First-principles data

| Compound | Space group | Theory | Optical birefringence from the HSE06 hybrid functional | HSE06 refractive index |
|---|---|---|---|---|
| Nb₂MoO₈ | #4 | HSE06, on the structure from r2SCAN+rVV10, of the electrons alone, at long wavelengths | 0.251 | 2.304 |